Simulation summary

[r²SCAN] zirconium pyrophosphate (ZrP2O7) [Pnnm], (001) slab, 5.4 Å film: conduction band minimum below the vacuum level = 4.72 eV
[r²SCAN+rVV10] Sr6P2NSe [P21/c]: mean atomic volume = 29.1 Å³/atom
[r²SCAN] UReC2 [Pnma]: elastic tensor component C44 = 162 GPa, elastic tensor component C55 = 162 GPa, elastic tensor component C66 = 145 GPa
[r²SCAN] La2Pt4GeSb3 [P-4m2]: Pt–Ge nearest-neighbor distance = 2.61 angstrom, Pt–Sb nearest-neighbor distance = 2.61 angstrom, La–Pt nearest-neighbor distance = 3.46 angstrom
[HSE06 + spin-orbit coupling] AgGaGeSe4 [I-4], electrons as charge carriers: highest power factor normalised by the relaxation time at 300 K with a Seebeck coefficient of magnitude no less than 100 microvolts per K = 1.9 ×10¹⁰ W/(m K² s), highest power factor normalised by the relaxation time at 600 K with a Seebeck coefficient of magnitude no less than 100 microvolts per K = 19 ×10¹⁰ W/(m K² s)
[PBEsol] Ga2Al3P3As2 [R3m]: lowest zone-centre optic mode frequency (negative when imaginary) = 49.19 cm-1, mean electronic dielectric constant ε_∞ = 9.913, polarization-averaged long-wavelength refractive index = 3.148
[r²SCAN] Mg2Sn2SbPAs2 [P1]: mean atomic volume = 28.5 Å³/atom
[r²SCAN shifted to the HSE06 gap] Ba3CaAm2O9 [P-3m1]: photon energy hν at the 1 per micron onset of direct absorption = 3.21 eV, calculated energy difference ΔE (absorption onset minus band gap) = 0.16 eV, α at 589 nm (direct transitions only) = 0.00 per μm, ideal solar conversion efficiency of a 0.5 micron thick PV cell without phonon-assisted absorption = 1.9 %
[r²SCAN] La5Co2Zn [I4/mcm]: La 5d electron count per atom (filled states) = 2.4, occupied La 5d band center relative to the Fermi level = -1.46 eV, La 4f electron count per atom (filled states) = 0.2, occupied La 4f band center relative to the Fermi level = -1.02 eV, Co 3d electron count per atom (filled states) = 7.8, occupied Co 3d band center relative to the Fermi level = -1.72 eV
[PBEsol] UPdSn (10-10) [P63/mmc], 12.8 Å film: electron work function = 4.70 eV
[HSE06] PbMgHg2F8 [P2/m]: calculated smallest direct gap = 4.58 eV, calculated band gap with SOC = 3.75 eV, calculated SOC-corrected minimum direct gap = 4.51 eV
[r²SCAN with HSE06's shift] amorphous Ge25P6Se69 (remark: a learned potential made the glass): n (λ = 1550 nm) = 2.467